First-principles data

With r2SCAN, we obtain for CaPdP2O7 (space group No. 74) an isochoric specific heat at 298 K of 0.562 J/(g K). With r2SCAN, we obtain for Zn4B6O13 (space group No. 217) an isochoric specific heat at 298 K of 0.596 J/(g K). With r²SCAN+U, we obtain for MoO(PO4) (space group No. 9) an isochoric specific heat at 298 K of 0.549 J/(g K). Calculations on NH4Be2(BO3)F2 (space group No. 146) with r²SCAN+rVV10 yield an isochoric specific heat at 298 K of 1.20 J/(g K). Calculations on GeIrSe (space group No. 4) with r2SCAN yield an isochoric specific heat at 298 K of 0.202 J/(g K). With r²SCAN+rVV10, we obtain for Ag2SnCl6 (space group No. 148) an isochoric specific heat at 298 K of 0.388 J/(g K). With r²SCAN+U, we obtain for Mn3FeO8 (space group P63mc) an isochoric specific heat at 298 K of 0.601 J/(g K). With r2SCAN, we obtain for UTiNb2O10 (space group No. 70) an isochoric specific heat at 298 K of 0.419 J/(g K). Calculations on Mg2TeSe (space group No. 156) with r²SCAN+rVV10 yield an isochoric specific heat at 298 K of 0.363 J/(g K). Calculations on Pb2Cu(OH)4Cl2 (space group No. 99) with r²SCAN+rVV10 yield an isochoric specific heat at 298 K of 0.367 J/(g K). Calculations on Al2VO5 (space group Cmcm) with r²SCAN+U yield an isochoric specific heat at 298 K of 0.729 J/(g K). With r2SCAN, we obtain for cristobalite-type PON (space group No. 24) an isochoric specific heat at 298 K of 0.670 J/(g K).